Crystal  Symmetry  Theory  Result
rock-salt AlAs  -  PET-OMat-S (machine-learned potential)  volume of the conventional unit cell 149.6 Å³; number of atoms in the cell 8; volume per atom 18.70 Å³
Cu4La4O9  #160  DFT-r2SCAN  cell volume V (hexagonal axes) 871.1 Å³; number of atoms in the cell 51; volume per atom 17.08 Å³
ZrI2  #194  r²SCAN+rVV10  unit cell volume (6 atoms) 185.0 Å³
Ni2Ca3O6  #139  SevenNet-l3i5 (machine-learned potential)  volume of the conventional unit cell (Z = 2) 273.2 Å³
LiRbF2  #15  DFT-PBEsol  unit cell volume (32 atoms) 496.8 Å³
Nb21Ca6C26  #225  DFT-r2SCAN  unit cell volume (Z = 4) 2559 Å³
WPF  #187  PBE+D3(BJ)  volume of the conventional unit cell (6 atoms) 88.40 Å³
TaGaO4  #12  PET-OMat-S (machine-learned potential)  unit cell volume 309.4 Å³; number of atoms in the cell 24; volume per atom 12.89 Å³
WHfN2  #174  PET-MAD-S 1.6 (machine-learned potential)  cell volume 138.6 Å³; number of formula units Z 3; volume per atom 11.55 Å³
VTaLi2O6  #146  PBE+U  unit cell volume (hexagonal axes) 310.1 Å³; number of formula units Z 3; volume per atom 10.34 Å³
MnLiSeTe  #8  DFT-PBEsol  conventional cell volume (Z = 2) 192.5 Å³; volume per atom 24.07 Å³
tetragonal TiSnO3  #99  DFT (LDA)  volume of the unit cell (5 atoms) 61.98 Å³; volume per atom 12.40 Å³
AcN  Fm-3m  DFT-HSE06  unit cell volume 167.5 Å³; number of formula units Z 4
LiNaKCsTe2  #25  DFT-r2SCAN  volume of the conventional unit cell 216.6 Å³; number of formula units Z 1
Ga2In4P3As3  #8  PET-MAD-S 1.6 (machine-learned potential)  unit cell volume (Z = 2) 603.1 Å³; volume per atom 25.13 Å³
BiMgSbF12  #1  vdW-DF2  unit cell volume (15 atoms) 213.0 Å³; volume per atom 14.20 Å³
Sn3AgAu4La2  #115  DFT-HSE06  conventional cell volume (10 atoms) 238.4 Å³
RbBH4  #225  r²SCAN+rVV10  unit cell volume 670.1 Å³; number of formula units Z 8
Tl2MnI2Br4  C2/m  r²SCAN+U+rVV10  volume of the unit cell 574.9 Å³; number of atoms in the cell 18
NiAs-type MgTe  -  r²SCAN+rVV10  unit-cell volume (4 atoms) 104.0 Å³
MoNb2TaP4  #156  DFT-PBEsol  cell volume V (8 atoms) 121.4 Å³; volume per atom 15.17 Å³
Nb2S  #12  PET-OMat-S (machine-learned potential)  conventional cell volume (Z = 8) 428.8 Å³
vacancy-ordered double perovskite SnK2Cl6  #225  DFT-PBEsol  volume of the conventional unit cell 983.8 Å³; number of atoms in the cell 36
GaSc2AlB2N6  Cm  DFT-PBE  unit cell volume (24 atoms) 252.4 Å³; volume per atom 10.52 Å³
Ta2Se5  #59  PBE+D3(BJ)  cell volume V 436.0 Å³; number of formula units Z 2
AlNb4C3 MAX phase  -  optB88-vdW  unit cell volume 209.1 Å³; number of formula units Z 2
PbNiCoCd  #216  SevenNet-0 (machine-learned potential)  unit-cell volume (Z = 4) 261.1 Å³
SO3  #33  r²SCAN+rVV10  cell volume (Z = 4) 202.2 Å³; volume per atom 12.64 Å³
Mn8Pd  #139  vdW-DF2  volume of the unit cell (18 atoms) 216.6 Å³; volume per atom 12.04 Å³
CdHg4Se5  I-4  N12  cell volume 587.0 Å³; number of formula units Z 2; volume per atom 29.35 Å³
Cr2PbSe4  #10  r²SCAN+rVV10  cell volume (Z = 1) 166.5 Å³
Au2HfSSe2  C2/m  DFT-r2SCAN  unit cell volume (24 atoms) 563.6 Å³; volume per atom 23.48 Å³